Task: estimate the a dielectric-dependent hybrid+SOC result for the LaGaO₃/SrHf₀.₅Ti₀.₅O₃ heterojunction on a (001) LaGaO₃ substrate.
Answer: hole barrier from the first layer into the second 0.116 eV, theoretical first layer's gap 5.822 eV and theoretical second layer's gap 4.817 eV